DFT-r2SCAN predicts that a neutral W vacancy (Vac(W)) (site 3 of 3) in TaVW4Mo2 (P-4m2) (simulation box of 32 atoms) has an average outward breathing displacement of the defect's nearest neighbours of -0.028 Å and a largest displacement of a host atom of 0.111 Å.

DFT-r2SCAN gives a neutral Ca vacancy (V(Ca)) (5-fold site) in BaCa3Pd (I4mm) (simulation box of 25 atoms) an average outward breathing displacement of the defect's nearest neighbours of -0.207 Å and a largest displacement of a host atom of 0.567 Å.

DFT-r2SCAN predicts that a neutral Ga vacancy (V(Ga)) (site 2 of 3) in In4Ga3AlP8 (Pm) (simulation box of 32 atoms) has an average outward breathing displacement of the defect's nearest neighbours of -0.084 Å and a largest displacement of a host atom of 0.220 Å.

DFT-r2SCAN predicts that neutral antisite P on the Au sublattice (P(Au)) in La2Pd3AuP4 (P-4m2) (simulation box of 40 atoms) has an average outward breathing displacement of the defect's nearest neighbours of 0.134 Å and a largest displacement of a host atom of 0.357 Å.

DFT-r2SCAN gives neutral antisite Cu on the As sublattice (Cu(As)) in SrCuAs (I41md) (simulation box of 54 atoms) an average outward breathing displacement of the defect's nearest neighbours of 0.029 Å and a largest displacement of a host atom of 0.067 Å.

DFT-r2SCAN gives a neutral Si vacancy (V(Si)) (site 3 of 3) in Hf3Co2Ni4Si6 (C2/m) (simulation box of 45 atoms) an average outward breathing displacement of the defect's nearest neighbours of -0.144 Å and a largest displacement of a host atom of 0.296 Å.

DFT-r2SCAN gives a neutral Se vacancy (V(Se)) (3-fold site) in Ba2Ag2Se3 (P-1) (simulation box of 28 atoms) an average outward breathing displacement of the defect's nearest neighbours of -0.450 Å and a largest displacement of a host atom of 1.319 Å.

DFT-r2SCAN gives a neutral Ti vacancy (V(Ti)) (site 2 of 2) in Ti5TaIr2 (P-4m2) (simulation box of 32 atoms) an average outward breathing displacement of the defect's nearest neighbours of -0.017 Å and a largest displacement of a host atom of 0.390 Å.